DFT results

r2SCAN run on La2Ba3Sb4 [C2/c, No. 15] finished: unit-cell volume = 2760 Å³, number of formula units Z = 8, volume per atom = 38.34 Å³